First-principles data

hexagonal IrRhLi2 [#187] | r2SCAN+rVV10 | cell volume (4 atoms) 52.24 Å³
tetragonal Pd4Lu5La [#123] | DFT-r2SCAN | cell volume (10 atoms) 226.1 Å³ | volume per atom 22.61 Å³
trigonal GaInAs2 [#156] | PBE+D3(BJ) | cell volume 103.8 Å³ | number of formula units Z 1 | volume per atom 25.94 Å³
monoclinic Pt4WMo [#12] | DFT-r2SCAN | cell volume 182.3 Å³ | number of atoms in the cell 12
rhombohedral VAg3Sc3Te8 [#166] | PET-OMat-S (machine-learned potential) | cell volume (hexagonal axes, Z = 3) 1258 Å³ | volume per atom 27.96 Å³
trigonal Zr3S5Te [#157] | vdW-DF3-opt1 | cell volume 215.1 Å³ | number of formula units Z 1
tetradymite-type Sb2Te2Se | BEEF-vdW | cell volume (hexagonal axes) 505.7 Å³ | number of atoms in the cell 15
orthorhombic BiSbSe3 [#62] | HSE06+D3 | cell volume (20 atoms) 520.4 Å³
Pb3BiV3O12 [Cc] | r2SCANh | cell volume (Z = 4) 1250 Å³ | volume per atom 16.45 Å³
triclinic tantalum diselenide (TaSe2) [#2] | r2SCAN+rVV10 | cell volume 333.6 Å³ | number of formula units Z 5
LiCd2Zn2AlS6 [I-42d] | r2SCAN+rVV10 | cell volume (48 atoms) 1013 Å³
tetragonal ZnNi3Mn2 [#123] | DFT-r2SCAN | cell volume 72.72 Å³ | number of formula units Z 1
hexagonal SnNbTiC [#186] | DFT-HSE06 | cell volume (Z = 2) 120.4 Å³
monoclinic Zn5Mg3S8 [#6] | DFT-PBEsol | cell volume 344.1 Å³ | number of formula units Z 1 | volume per atom 21.50 Å³
monoclinic HgTlBrF2 [#11] | r2SCAN+rVV10 | cell volume (Z = 2) 216.3 Å³
trigonal Mg2SrAs2 [#164] | MACE-MPA-0 (machine-learned potential) | cell volume 127.1 Å³ | number of atoms in the cell 5
tetragonal B5N4P [#119] | SevenNet-l3i5 (machine-learned potential) (remark: doubtful: it relaxed to a cell whose proportions differ from the given one's by over 8%) | cell volume (20 atoms) 135.3 Å³ | volume per atom 6.764 Å³
cementite (Fe3C) [Pnma] | r2SCAN0 | cell volume (Z = 4) 168.5 Å³ | volume per atom 10.53 Å³
β-cuprous bromide | CHGNet 0.3.0+D3(BJ) (machine-learned potential) | cell volume 87.53 Å³ | number of formula units Z 2
tetragonal Sn2RhCoLa [#129] | DFT-r2SCAN | cell volume (Z = 2) 210.8 Å³
In3GaN4 [Pmn21] | HSE06+D3 | cell volume 223.7 Å³ | number of formula units Z 2
monoclinic V2Fe3MgO8 [#12] | DFT-r2SCAN | cell volume (28 atoms) 292.0 Å³ | volume per atom 10.43 Å³
monoclinic Pb2Sr3Ba3SiGe3 [#5] | GAM | cell volume 873.5 Å³ | number of formula units Z 2
chalcopyrite lithium gallium telluride [#122] | DFT-PBEsol | cell volume 469.7 Å³ | number of formula units Z 4